With r2SCAN+rVV10, we obtain for hexagonal Nb5Ge3 a density ρ of 8.44 g cm⁻³, a decomposition energy (negative if stable) of 79 meV/atom, a cohesive energy of 6.26 eV/atom and a density of states at the Fermi level of 0.54 per eV per atom. In the lab, Nb5Ge3 (W5Si3 type, I4/mcm) shows a density of 8.55 g/cm³ (X-ray density).
Calculations on Zr6PtSb2 (P-62m) with r²SCAN yield a density ρ of 8.26 g cm⁻³, a decomposition energy (negative if stable) of -46 meV/atom, a cohesive energy of 5.81 eV/atom and a density of states at the Fermi level of 0.65 per eV per atom.
With r²SCAN, we obtain for SrPrCuSe3 (Pnma) a density ρ of 5.61 g cm⁻³ and a decomposition energy (negative if stable) of -17 meV/atom.
With r²SCAN, we obtain for ErZr3Hg4 (Im-3m) a density ρ of 11.64 g cm⁻³ and a density of states at the Fermi level of 0.554 per eV per atom.
Calculations on SmAgUO5 (P21/c) with r²SCAN yield a density ρ of 7.94 g cm⁻³.
With r²SCAN, we obtain for Cd3SbCl3 (Pm) a density ρ of 3.973 g cm⁻³, a mean nearest-neighbour (NN) spacing of 2.586 Å, a unit-cell parameter a of 7.096 Å, a lattice constant b of 4.699 Å, a cell length c of 7.220 Å and an angle β between the conventional lattice vectors a and c of 101.0 °.
With r²SCAN, we obtain for SrZrCu2Zn2 (P-3m1) a density ρ of 6.093 g cm⁻³, a mean nearest-neighbour (NN) spacing of 2.711 Å, a unit-cell parameter a of 4.352 Å, a cell length c of 7.257 Å and an average Cu-site bond length (7 nearest neighbors) of 2.664 Å.
Calculations on GaS (R-3m) with optB88-vdW yield a density ρ of 3.79 g cm⁻³ and a decomposition energy (negative if stable) of -93 meV/atom. In experiments on GaS (hexagonal, P63/mmc), the density is 3.8 g/cm³ (298 K).
Calculations on KTe2O6 (C2/m) with r²SCAN yield a density ρ of 4.97 g cm⁻³, a decomposition energy (negative if stable) of -36 meV/atom and a cohesive energy of 3.76 eV/atom.
Calculations on Sr2NiF6 (P-3m1) with HSE yield a density ρ of 5.006 g cm⁻³, a mean nearest-neighbour (NN) spacing of 2.125 Å, a unit-cell parameter a of 5.650 Å, a cell length c of 4.175 Å and an average Sr-site bond length (12 nearest neighbors) of 2.709 Å.
With r2SCAN+rVV10, we obtain for BN (P63/mmc) a density ρ of 2.17 g cm⁻³, a decomposition energy (negative if stable) of 14 meV/atom and a cohesive energy of 6.94 eV/atom. When BN (P63/mmc) is measured, the density is 2.2 g/cm³ (hexagonal) and the cohesive energy is 6.6 eV per atom (hexagonal).
Calculations on Ga10Ge7As19Se55S9 glass with a learned potential yield a density ρ of 4.141 g cm⁻³, a number of atoms per unit volume of 34.335 atoms/nm³ and an average CN of 2.584.
With r2SCAN+rVV10, we obtain for 64.5TiO2·21.5SiO2·7.5La2O3·6.5HfO2 glass (remark: a learned potential made the glass) a density ρ of 4.424 g cm⁻³, an E of 105.118 GPa, a ⟨CN_cation⟩ of 5.562, a mean bond length ⟨d⟩ of 2.014 Å and a formation energy of -3.338 eV/atom.
Calculations on NaCl-type LuS with r²SCAN yield a density ρ of 8.92 g cm⁻³, a cohesive energy of 5.71 eV/atom and a density of states at the Fermi level of 0.406 per eV per atom.
Calculations on In2SbN (Pna21) with r²SCAN yield a density ρ of 6.48 g cm⁻³, a decomposition energy (negative if stable) of 158 meV/atom and a cohesive energy of 3.05 eV/atom.
With r2SCAN+rVV10, we obtain for amorphous Al56Hf44 oxynitride with 13% N (remark: a learned potential made the glass) a density ρ of 6.54 g cm⁻³.